{"formula": "KPbLaSe3", "sg": "Cmcm", "xc": "r2SCAN", "DOS effective mass m_d* for holes [m_0]": 1.46, "separation ΔE between the top valence band and the next lower band at the hole band edge [eV]": 0.00, "smallest energy separation to the next band among states near the valence band maximum [eV]": 0.00, "depth of the highest opposite-spin valence state below the valence band maximum [eV]": 0.00}
{"formula": "CaIn2O4", "sg": "C2/m", "xc": "r2SCAN", "DOS effective mass m_d* for holes [m_0]": 3.777, "separation ΔE between the top valence band and the next lower band at the hole band edge [eV]": 0.37}